Task: estimate the HSE06 hybrid DFT result for HfZr$_3$N$_4$ (Pm$\bar{3}$m).
Answer: calculated band gap 0.00 eV